First-principles data

According to DFT (r2SCAN), K2Ga4O7 [P-31m] has a unit-cell volume (13 atoms) of 154.6 Å³.